DFT results

compound, space group, functional, B0 [GPa]
Ag2Mg5Sb4, I-42m, r2SCAN, 45